When rhombohedral Sr2Sb2C6Se5 (R-3m) is calculated with r2SCAN+rVV10, the density is 4.55 g cm⁻³, the cohesive energy E_c is 5.30 eV per atom and the DOS(E_F) is 0.019 per eV per atom.
When tetragonal RbLi2PS4 (I-42m) is calculated with HSEsol, the magnetic moment is 0.0 μB/atom.